- Al2Te2Se (Imm2): diffusion Monte Carlo on cohesion (with LDA's fixed nodes, against r²SCAN) diffusion Monte Carlo correction to the cohesive energy 0.10 eV per atom